Simulation summary

CuPdZr2F11 in C2/m by r2SCAN => current spin polarization -100 %
KHgPd2F8 in P-1 by r2SCAN => current spin polarization -100 %